Simulation summary

Calculations on β-InSe with PBEsol+D3(BJ) yield a cell volume of 227.7 Å³, a number of formula units Z of 4 and a volume per atom of 28.46 Å³.

Calculations on Nb2Cu (space group I4/mcm) with DFT-r2SCAN yield a unit-cell volume of 192.2 Å³ and a number of formula units Z of 4.